Calculated properties

## ZnS [P6_3mc], +2.4% [11-20] uniaxial strain
DFT-r2SCAN results
mean lateral strain ε_lat: -0.711 %